With AMSET (r2SCAN's bands fitted to HSE06's, with spin-orbit coupling), we obtain for hexagonal GeSiBr (space group P63/mmc) (temperature: 300, bands: hse06, carriers: electrons, doping: 19) a Seebeck coefficient calculated with AMSET at 300 K and an electron concentration of 10¹⁹ cm⁻³ of -185 μV/K, an AMSET power factor at 300 K and optimal electron doping of 16.3 μW/(cm K²), a peak n-type thermoelectric power factor S²σ at 300 K along the most favorable axis, from AMSET of 24.4 μW/(cm K²), a thermoelectric power factor (PF) anisotropy ratio, best/worst axis, with electron doping optimised for the best axis (AMSET, T = 300 K) of 256.9 and a peak n-type ZT at 300 K with an assumed lattice thermal conductivity of 0.41.

Calculations on orthorhombic Y2Te3 (space group Immm) (temperature: 300, bands: hse06, carriers: electrons, doping: 19) with AMSET without the carriers' screening of phonons (r2SCAN's bands fitted to HSE06's, with spin-orbit coupling) yield a Seebeck coefficient calculated with AMSET at 300 K and an electron concentration of 10¹⁹ cm⁻³ of -228 μV/K, an AMSET power factor at 300 K and optimal electron doping of 9.4 μW/(cm K²), a peak n-type thermoelectric power factor S²σ at 300 K along the most favorable axis, from AMSET of 11.0 μW/(cm K²), a thermoelectric power factor (PF) anisotropy ratio, best/worst axis, with electron doping optimised for the best axis (AMSET, T = 300 K) of 1.4 and a peak n-type ZT at 300 K with an assumed lattice thermal conductivity of 0.20.